Simulation summary

- YSc2GaO (Cmcm): r²SCAN transverse acoustic velocity vT in polycrystalline form 3.590 km/s, Debye temperature from elastic constants 450.7 K
- Nb4Ru8Li3In (Pm-3m): PET-MAD-S 1.6 (machine-learned potential) transverse acoustic velocity vT in polycrystalline form 3.146 km/s, Debye temperature from elastic constants 426.9 K
- orthorhombic Co4Ni5Pt (Amm2, orthorhombic): PET-OMat-S (machine-learned potential) transverse acoustic velocity vT in polycrystalline form 2.990 km/s, Debye temperature from elastic constants 441.7 K
- monoclinic Cu4SiGeSe6 (Cm, monoclinic): PET-OMat-S (machine-learned potential) transverse acoustic velocity vT in polycrystalline form 2.200 km/s, Debye temperature from elastic constants 262.4 K
- tetragonal Sc3Mn2Ag (P4/mmm, tetragonal): r²SCAN (remark: doubtful: it relaxed to a cell whose proportions differ from the given one's by over 8%) transverse acoustic velocity vT in polycrystalline form 2.482 km/s, Debye temperature from elastic constants 306.6 K
- MoAlCu4 (C2): PET-OMat-S (machine-learned potential) transverse acoustic velocity vT in polycrystalline form 2.230 km/s, Debye temperature from elastic constants 317.2 K
- triclinic Ag2Zn2AlInSe6 (P1, triclinic): PET-MAD-S 1.6 (machine-learned potential) transverse acoustic velocity vT in polycrystalline form 1.867 km/s, Debye temperature from elastic constants 213.5 K
- orthorhombic Ag2ZnSiSe3S (Pmn21, orthorhombic): PET-OMat-S+D3(BJ) (machine-learned potential) transverse acoustic velocity vT in polycrystalline form 1.855 km/s, Debye temperature from elastic constants 218.9 K
- monoclinic K4Au4SeS3 (Pm, monoclinic): PET-MAD-S 1.6 (machine-learned potential) transverse acoustic velocity vT in polycrystalline form 0.984 km/s, Debye temperature from elastic constants 103.8 K
- orthorhombic Cr5Ru3 (Cmmm, orthorhombic): GGA-PBEsol transverse acoustic velocity vT in polycrystalline form 3.196 km/s, Debye temperature from elastic constants 463.1 K
- rhombohedral B4PAsSb2 (R3m, rhombohedral): GGA-PBEsol transverse acoustic velocity vT in polycrystalline form 4.414 km/s, Debye temperature from elastic constants 584.6 K
- triclinic CsRbCd2SbAs (P1, triclinic): PET-OMAD-S (machine-learned potential) transverse acoustic velocity vT in polycrystalline form 1.489 km/s, Debye temperature from elastic constants 154.9 K
- tetragonal Fe6InSi (P4/mmm, tetragonal): r²SCAN (remark: doubtful: it relaxed to a cell whose proportions differ from the given one's by over 8%) transverse acoustic velocity vT in polycrystalline form 2.567 km/s, Debye temperature from elastic constants 368.9 K
- orthorhombic CdIn2GeSb2As2 (Fmm2, orthorhombic): GGA-PBEsol transverse acoustic velocity vT in polycrystalline form 2.008 km/s, Debye temperature from elastic constants 216.0 K
- orthorhombic PtSbSe (Pmn21, orthorhombic): GGA-PBEsol transverse acoustic velocity vT in polycrystalline form 1.804 km/s, Debye temperature from elastic constants 215.9 K
- monoclinic Al2SeSTe (Cc, monoclinic): PET-OMAD-S+D3(BJ) (machine-learned potential) transverse acoustic velocity vT in polycrystalline form 2.367 km/s, Debye temperature from elastic constants 267.1 K